Simulation summary

crystal  space group  case  method  remark  surface energy [J/m2]
gold dioxide (AuO2)  P42/mnm, No. 136  (221) face  r²SCAN  -  0.87
AlSi2ON3  P63/m  (11-21) surface  r²SCAN  -  2.56
AuCu3-type YIn3  Pm-3m  (211) surface  r²SCAN  -  0.83
(109)-oriented Sc6Mg2Zn surface  I4/mmm, No. 139  -  LDA  -  1.29
(10-11)-oriented TaW2Mo2 surface  R-3m, No. 166  -  r²SCAN  -  3.67
(10-10)-oriented Rb2AuCl surface  R-3m, No. 166  d_slab = 8.1 Å  HSE  -  0.23
(001)-oriented Ta2OsIr4Pd surface  P4/mmm, No. 123  -  r²SCAN  -  3.03
moncheite (platinum ditelluride)  -  (0001) face, outermost layer Te, subsurface Pt  r2SCAN+rVV10  -  0.27
(11-20)-oriented ZnInAsTe surface  R3m, No. 160  outermost layer ZnInAsTe, subsurface ZnInAsTe  r2SCAN+rVV10  -  0.58
Ti2ZnIn  P4/mmm  (001) surface  r²SCAN  -  1.97
(001)-oriented Ga3Al3O8 surface  Cm, No. 8  -  r²SCAN  may be polar  1.27
(01-12)-oriented TlDyTe2 surface  R-3m, No. 166  outermost layer Te, subsurface TlDy  r2SCAN+rVV10  -  0.61
(110)-oriented Pr2HgSi2 surface  P4/mbm, No. 127  -  r²SCAN  -  0.96
(11-23)-oriented Hf3O surface  R-3c, No. 167  -  r²SCAN  -  1.99
(111)-oriented Mo3B2 surface  P4/mbm, No. 127  -  r²SCAN  -  3.08
(100)-oriented Nb2Rh5Pt5 surface  C2/m, No. 12  d_slab = 5.2 Å  HSE  doubtful: it includes the strain energy of another functional's geometry  2.30